Computed values

Task: estimate the r2SCAN+U and HSE06 result for Ca4Al3CrSiBO14 [P1].
Answer: largest longitudinal e 0.71 C/m², largest longitudinal d 8.2 pC/N, largest shear d 16.0 pC/N, size of hydrostatic d 2.7 pC/N, largest longitudinal g 84.4 mV m/N and largest thickness coupling k2 3.3 %

Q: What does r2SCAN and HSE06 give for AlB12C2 [Cm, #8]?
A: The largest longitudinal e is 0.86 C/m², the largest longitudinal d is 2.5 pC/N, the largest shear d is 5.4 pC/N, the size of hydrostatic d is 0.8 pC/N, the largest longitudinal g is 18.2 mV m/N and the largest thickness coupling k2 is 1.3 %.

Q: What does DFT-r2SCAN give for BaAl2SiS6 [P1, #1]?
A: The largest longitudinal e is 0.58 C/m², the largest longitudinal d is 14.1 pC/N, the largest shear d is 24.3 pC/N, the size of hydrostatic d is 6.5 pC/N, the largest longitudinal g is 135 mV m/N and the largest thickness coupling k2 is 4.0 %.

Task: estimate the DFT-r2SCAN result for YInTeO6 [P312, #149].
Answer: largest longitudinal e 0.23 C/m², largest longitudinal d 1.5 pC/N, largest shear d 3.1 pC/N, size of hydrostatic d 0.0 pC/N, largest longitudinal g 14.2 mV m/N and largest thickness coupling k2 0.2 %

Task: estimate the r2SCAN+U and HSE06 result for V3O5F [Pmn21, #31].
Answer: largest longitudinal e 1.23 C/m², largest longitudinal d 3.8 pC/N, largest shear d 9.5 pC/N, size of hydrostatic d 2.4 pC/N, largest longitudinal g 18.0 mV m/N and largest thickness coupling k2 2.4 %